Simulation summary

Os4Al13 in #12 | PBE | volume of the unit cell (34 atoms) 528.7 Å³ | volume per atom 15.55 Å³
Sc6CoTe2 in P-62m | LDA | volume of the unit cell 180.4 Å³ | number of formula units Z 1
Ga3Zn3Au2 in #155 | r²SCAN | unit cell volume (hexagonal axes) 382.0 Å³ | number of atoms in the cell 24 | volume per atom 15.92 Å³
SiI2 in R-3m | r2SCAN+D4 | unit cell volume (hexagonal axes, Z = 3) 314.4 Å³ | volume per atom 34.93 Å³
Hg3WN4 in I-42m | PET-MAD-S 1.6 (machine-learned potential) | unit cell volume (16 atoms) 258.7 Å³
Au2PtCd3 in #123 | r²SCAN | volume of the unit cell (Z = 1) 109.6 Å³ | volume per atom 18.27 Å³
Bi2AgPd8 in #12 | r²SCAN | volume of the unit cell (22 atoms) 375.5 Å³
VHfSi4 in #6 | PET-OMat-S (machine-learned potential) | unit cell volume 88.60 Å³ | number of formula units Z 1
Nb4IrSe10 in #2 | r2SCAN+rVV10 | conventional cell volume (Z = 1) 338.6 Å³ | volume per atom 22.57 Å³
HgF2 in #225 | LDA | volume of the conventional unit cell 162.1 Å³ | number of atoms in the cell 12
Sn2Zn2SbP3 in #5 | r2SCANh | unit-cell volume 391.8 Å³ | number of formula units Z 2
La3RhPd2 in Cmmm | r²SCAN | unit cell volume (Z = 4) 577.9 Å³
Mg3SrBa2O6 in #5 | HSEsol | volume of the conventional unit cell 381.9 Å³ | number of atoms in the cell 24
HoAgRb2F6 in #87 | PBEsol | cell volume (20 atoms) 362.8 Å³
Ce2H2ICl3 in #156 | r2SCAN+rVV10 | conventional cell volume 189.0 Å³ | number of formula units Z 1 | volume per atom 23.63 Å³
CrV7 in #139 | MACE-MPA-0 (machine-learned potential) | volume of the unit cell (16 atoms) 208.2 Å³ | volume per atom 13.02 Å³
SrS in #160 | PET-MAD-S 1.6 (machine-learned potential) | unit cell volume (hexagonal axes) 332.5 Å³ | number of formula units Z 6
BiNbLi2O6 in #148 | SevenNet-l3i5 (machine-learned potential) | unit cell volume (hexagonal axes) 352.0 Å³ | number of atoms in the cell 30
SnSSe in #10 | SevenNet-l3i5+D3(BJ) (machine-learned potential) | volume of the unit cell (Z = 2) 147.2 Å³
Zn2Np in #191 | r²SCAN | cell volume 55.11 Å³ | number of formula units Z 1
SnSr2Se4 in #40 | r2SCAN+rVV10 | unit cell volume (28 atoms) 845.0 Å³
B31 NiSi | PET-OMat-S (machine-learned potential) | volume of the unit cell (Z = 4) 96.94 Å³ | volume per atom 12.12 Å³
CdS in #136 | GAM | conventional cell volume (8 atoms) 226.1 Å³
Li7In2 in P-3m1 | r²SCAN | volume of the conventional unit cell 165.8 Å³ | number of formula units Z 1